Simulation summary

r²SCAN gives ZrAgAl in F-43m an atomic volume of 20.8 Å³/atom.

HSE06 predicts that Li3Ca2MgAs3 in R3m has a calculated E_g of 1.88 eV.